HSE06+D3 gives RbLiTe (P4/nmm) a total magnetic moment of 0.00 μB per formula unit.
r²SCAN predicts that LiS3Ta (Cmcm, no. 63) has a net magnetic moment of 0.00 μB/formula unit.